Within vdW-DF-cx, Zr2Pt2Te2SSe5 (Pm) (remark: doubtful: it includes the strain energy of another functional's geometry) is found to have an E_mix (ref. Zr2Pt2S3Se5 and Zr2Pt2Te3Se5, both Pm) of 19.53 meV/atom.